According to r²SCAN+D4, monoclinic C8H6Te2 (space group P2_1/c, monoclinic) has a calculated bandgap of 2.14 eV.
According to HSE06, MgRu2Sn (space group Fm-3m) has a calculated bandgap of 0.00 eV.
According to r2SCAN, triclinic Ag2Cr2O7 (silver dichromate) (space group P-1, triclinic) has a calculated bandgap of 1.46 eV.
According to PBEsol+DMFT, tetragonal RuK2O2Cl4 (space group I4/mmm, tetragonal) has a calculated bandgap of 1.37 eV.